r2SCAN, harmonic gives HfTi2O (space group Cmmm) a highest phonon frequency calculated with r2SCAN of 556 cm-1, a minimum r2SCAN phonon frequency at cell-doubling zone-boundary points (negative if imaginary) of 90 cm-1, a ratio of upper to lower edge energy of the lowest-energy phonon gap with the r2SCAN meta-GGA (taken as 1 if gapless) of 1.16 and a harmonic ρc_v(298 K) from r2SCAN of 2.44 MJ/(m³·K).
r2SCAN, harmonic gives BaCu4O4 (space group P4/nbm) a highest phonon frequency calculated with r2SCAN of 678 cm-1, a minimum r2SCAN phonon frequency at cell-doubling zone-boundary points (negative if imaginary) of 25 cm-1, a ratio of upper to lower edge energy of the lowest-energy phonon gap with the r2SCAN meta-GGA (taken as 1 if gapless) of 1.48 and a harmonic ρc_v(298 K) from r2SCAN of 2.348 MJ/(m³·K).
r2SCAN, harmonic gives ScInN2 (space group Pna2_1) a highest phonon frequency calculated with r2SCAN of 685 cm-1, a minimum r2SCAN phonon frequency at cell-doubling zone-boundary points (negative if imaginary) of 71 cm-1, a ratio of upper to lower edge energy of the lowest-energy phonon gap with the r2SCAN meta-GGA (taken as 1 if gapless) of 1.34 and a harmonic ρc_v(298 K) from r2SCAN of 2.111 MJ/(m³·K).